compound, space group, system, method, remark, result
monoclinic Ga2PAs, "Cm, no. 8", ε_biax = +2% in the (010) plane, PET-OMat-S (machine-learned potential), -, energy relative to the unstrained structure 7.936 meV/atom; average of the two in-plane principal stresses (tension taken as positive) 2.799 GPa
AlIn2Sb3, Imm2, +2% uniaxial strain along [100], CHGNet 0.3.0 (machine-learned potential), doubtful: it relaxed to a cell whose proportions differ from the given one's by over 8%, energy relative to the unstrained structure 0.939 meV/atom; stress along the uniaxial loading direction (positive for tension) 0.550 GPa
orthorhombic Ba2SrO3, "Immm, no. 71", +3% uniaxial strain parallel to [010], SevenNet-0 (machine-learned potential), -, energy relative to the unstrained structure 4.380 meV/atom; stress along the uniaxial loading direction (positive for tension) 2.172 GPa
Ga8TeSe7, P3m1, +0.75% uniaxial strain along [11-20], PET-MAD-S 1.6+D3(BJ) (machine-learned potential), -, energy relative to the unstrained structure 0.385 meV/atom; stress along the uniaxial loading direction (positive for tension) 0.643 GPa
rhombohedral Al5B2P2As5, "R3m, no. 160", ε_biax = +1% in the (0001) plane, GFN1-xTB (tight binding), -, energy relative to the unstrained structure 1.924 meV/atom; average of the two in-plane principal stresses (tension taken as positive) 1.579 GPa
monoclinic CdZn2Te3, "Cc, no. 9", ε_biax = -1.5% in the (001) plane, bond-order (force field), -, energy relative to the unstrained structure 3.988 meV/atom; average of the two in-plane principal stresses (tension taken as positive) -1.483 GPa
trigonal B2NP, "P3m1, no. 156", ε_biax = +3% in the (10-10) plane, optB88-vdW, -, energy relative to the unstrained structure 26.01 meV/atom; average of the two in-plane principal stresses (tension taken as positive) 14.46 GPa
monoclinic Cd2Si2PSbAs2, "C2, no. 5", +2% uniaxial strain parallel to [010], DFT (PBEsol), -, energy relative to the unstrained structure 1.855 meV/atom; stress along the uniaxial loading direction (positive for tension) 1.246 GPa
Sn6STe5, P-3m1, -3% biaxial strain in the (10-10) plane, DFT (PBEsol), -, energy relative to the unstrained structure 12.15 meV/atom; average of the two in-plane principal stresses (tension taken as positive) -2.069 GPa
cubic TiMnRhGe, "F-43m, no. 216", ε_biax = -0.8% in the (001) plane, DFT (PBEsol), -, energy relative to the unstrained structure 2.340 meV/atom; average of the two in-plane principal stresses (tension taken as positive) -3.288 GPa
orthorhombic SnGe2N4, "Imma, no. 74", ε_biax = +1.5% in the (010) plane, DFT (PBEsol), -, energy relative to the unstrained structure 7.279 meV/atom; average of the two in-plane principal stresses (tension taken as positive) 6.889 GPa
tetragonal Rh2Pd2SbAs, "P4mm, no. 99", +1% uniaxial strain parallel to [110], MACE-MPA-0 (machine-learned potential), -, energy relative to the unstrained structure 0.645 meV/atom; stress along the uniaxial loading direction (positive for tension) 1.193 GPa